Calculated properties

V–AlGaSb2 (001) interface; r2SCAN with HSE06 band edges (remark: this method failed a lab check: a barrier's change between two contacts on one III–V crystal; this method failed a lab check: a barrier's change between two nitrides or other such compounds on Si or Ge); Ec − EF at the interface: 0.514 eV; EF − Ev at the interface: 0.334 eV
As (0001)/1L ZrNCl junction; r2SCAN+rVV10 with HSE06 band edges (remark: this method failed a lab check: a barrier's change between two contacts, against spectra); Ec − EF at the interface: 0.234 eV; EF − Ev at the interface: 2.65 eV
Ti2AlN on diamond(001); r2SCAN with HSE06 band edges (remark: this method failed its lab check); Ec − EF at the interface: 3.84 eV; EF − Ev at the interface: 1.46 eV
amorphous Si0.6Sr0.4O1.6 on GaN; r2SCAN with hybrid band edges (remark: a learned potential made the glass; this method failed a lab check: barrier for electrons); electron barrier height: 2.65 eV